When trigonal ordered Ge0.25Si0.75O2 (space group P321, no. 150) is calculated with MACE-MPA-0 (machine-learned potential), the cell volume is 402.1 Å³, the number of atoms in the cell is 24 and the volume per atom is 16.75 Å³.
We ran PET-MAD-S 1.6 (machine-learned potential) on cubic LaN2 (space group Fm-3m, no. 225) and found that its cell volume is 191.1 Å³ and its number of atoms in the cell is 12.
We ran PBE+D3(BJ) on trigonal YMoSe3 (space group P3m1, no. 156) and found that its cell volume is 127.9 Å³ and its number of formula units Z is 1.
When monoclinic InAl3Sb2As2 (space group Cm, no. 8) is calculated with r2SCAN, the cell volume (16 atoms) is 437.8 Å³ and the volume per atom is 27.36 Å³.
When cubic cadmium phosphide (space group Pn-3m, no. 224) is calculated with PBEsol, the cell volume is 232.3 Å³ and the number of atoms in the cell is 10.
When tetragonal Hf5Mn4Co (space group P4/mmm, no. 123) is calculated with HSE12s (remark: doubtful: it relaxed to a cell whose proportions differ from the given one's by over 8%), the cell volume (Z = 1) is 181.4 Å³.
We ran MACE-MPA-0 (machine-learned potential) on tetragonal CrTiN2 (space group P4/mmm, no. 123) and found that its cell volume (Z = 1) is 35.28 Å³.
When monoclinic Co3PdTe8 (space group C2/m, no. 12) is calculated with r²SCAN+rVV10, the cell volume is 554.4 Å³, the number of formula units Z is 2 and the volume per atom is 23.10 Å³.
When orthorhombic Ga4P3Sb (space group Amm2, no. 38) is calculated with PBE, the cell volume is 368.6 Å³ and the number of formula units Z is 2.
We ran r2SCAN on tetragonal LaPd2Si2 (space group I4/mmm, no. 139) and found that its cell volume is 183.0 Å³ and its number of formula units Z is 2.
We ran SevenNet-l3i5 (machine-learned potential) on trigonal TiCrAlC (space group P3m1, no. 156) and found that its cell volume is 200.0 Å³ and its number of atoms in the cell is 16.
When tetragonal Ca6As2Cl3Br3 (space group P4mm, no. 99) is calculated with PET-OMAD-S (machine-learned potential), the cell volume is 385.0 Å³, the number of formula units Z is 1 and the volume per atom is 27.50 Å³.
When tetragonal Cu4In (space group I4/m, no. 87) is calculated with r2SCAN, the cell volume (10 atoms) is 133.6 Å³ and the volume per atom is 13.36 Å³.
When TaNbFe (space group Ima2) is calculated with r2SCAN, the cell volume is 189.7 Å³, the number of formula units Z is 4 and the volume per atom is 15.81 Å³.
When tetragonal RuCu3Al4 (space group P4/mmm, no. 123) is calculated with vdW-DF-cx, the cell volume is 105.4 Å³ and the number of atoms in the cell is 8.
When trigonal Ni2Sn3 (space group P-3m1, no. 164) is calculated with vdW-DF2, the cell volume is 112.6 Å³ and the number of formula units Z is 1.
When orthorhombic V2Mn2FeAl (space group Cmcm, no. 63) is calculated with PET-OMat-S (machine-learned potential), the cell volume (Z = 4) is 299.0 Å³ and the volume per atom is 12.46 Å³.
We ran rev-vdW-DF2 on orthorhombic STO (space group Amm2, no. 38) and found that its cell volume (Z = 2) is 121.6 Å³.
We ran PET-MAD-S 1.6 (machine-learned potential) on tetragonal InGa2Al2P5 (space group I-4m2, no. 119) and found that its cell volume is 427.7 Å³ and its number of formula units Z is 2.
We ran SCAN on cubic LiCa4B3N6 (space group Im-3m, no. 229) and found that its cell volume is 353.6 Å³ and its number of formula units Z is 2.
When YAl4N5 (space group Cmmm) is calculated with r2SCAN, the cell volume (Z = 2) is 205.8 Å³ and the volume per atom is 10.29 Å³.
We ran PBEsol on tetragonal CoAl3 (space group P4/mmm, no. 123) and found that its cell volume (Z = 1) is 55.48 Å³.
When EuCo2Si2 (space group I4/mmm) is calculated with r2SCAN, the cell volume (Z = 2) is 152.6 Å³.
We ran HSE06 on trigonal Be3Zn3S4Te2 (space group P3m1, no. 156) and found that its cell volume is 237.1 Å³ and its number of atoms in the cell is 12.